Computed values

- NiVZrHf [P4mm]: PBEsol+DMFT electronic specific heat coefficient 35.748 mJ/(mol K²)
- HgNa4F7 [Cm]: DFT-r2SCAN hull distance 98 meV per atom, cohesive energy E_c 3.24 eV per atom, DOS at E_F 0.55 per eV per atom, unenhanced Sommerfeld coefficient γ 15.6 mJ/(mol K²), density 4.32 g cm⁻³, SOC-corrected formation energy -2.333 eV per atom
- Ru3AgNi2 [P3m1]: PBEsol+DMFT electronic specific heat coefficient 22.752 mJ/(mol K²)
- Pt3Zr2 [Cmcm]: DFT-r2SCAN hull distance 38 meV per atom, cohesive energy E_c 6.83 eV per atom, DOS at E_F 0.47 per eV per atom, unenhanced Sommerfeld coefficient γ 5.60 mJ/(mol K²), density 14.18 g cm⁻³, SOC-corrected formation energy -1.114 eV per atom
- Sn3La5As [P63/mcm]: DFT-r2SCAN hull distance 28 meV per atom, cohesive energy E_c 4.69 eV per atom, DOS at E_F 0.13 per eV per atom, unenhanced Sommerfeld coefficient γ 2.70 mJ/(mol K²), density 6.33 g cm⁻³, SOC-corrected formation energy -1.108 eV per atom
- YBa5Se6 [C2/m]: r2SCAN+rVV10 hull distance 26 meV per atom, cohesive energy E_c 4.95 eV per atom, DOS at E_F 0.23 per eV per atom, unenhanced Sommerfeld coefficient γ 6.5 mJ/(mol K²), density 5.19 g cm⁻³
- AlB2 [P6/mmm]: DFT-r2SCAN coefficient of linear expansion at 300 K averaged over the three principal axes 9.443 ppm/K, Grüneisen constant γ at 300 K 1.711, molar heat capacity at constant pressure and 300 K 48.03 J/(mol K), standard entropy at 298.15 K 35.79 J/(mol K); vs lab value: heat capacity = 43.64 J/(mol K) (AlB2 type), standard entropy = 34.73 J/(mol K) (298.15 K)
- NaAg2IrCl8 [P2/m]: r2SCAN+rVV10 hull distance 21 meV per atom, cohesive energy E_c 3.03 eV per atom, DOS at E_F 0.54 per eV per atom, unenhanced Sommerfeld coefficient γ 15.2 mJ/(mol K²), density 4.31 g cm⁻³, SOC-corrected formation energy -0.905 eV per atom